Calculated properties

LDA predicts that the point defect Be(Si) (site 2 of 2) in SiSe₂ (silicon diselenide) (space group P2₁/c, monoclinic) (site fraction 1/8) (remark: doubtful: it includes the strain energy of another functional's geometry) has a substitution energy of 0.96 eV. r2SCAN+SOC gives the point defect Bi(Sb) (4-fold site) in Ca₂Rh₄InSb₃ (space group C222, orthorhombic) (site fraction 1/9) (remark: doubtful: it includes the strain energy of another functional's geometry) a substitution energy of 0.96 eV.